Calculated properties

formula & symmetry & system & method & remark & result \\
\hline
Ca$_{3}$ZnON$_{2}$ & P4/mmm & electrons as charge carriers & HSE06 with spin–orbit coupling & - & peak relaxation-time-normalized power factor at 300 K 12 ×10¹⁰ W/(m K² s); peak relaxation-time-normalized power factor at 600 K 28 ×10¹⁰ W/(m K² s); peak relaxation-time-normalized power factor at 900 K 42 ×10¹⁰ W/(m K² s) \\
strontium manganese oxide (Sr$_{2}$MnO$_{3}$) & C2/c & -2% (001) biaxial strain & PET-OMat-S (machine-learned potential) & not the ground state & E$_{strain}$ 5.065 meV/atom; ⟨σ$_{∥}$⟩ (tension positive) -2.494 GPa \\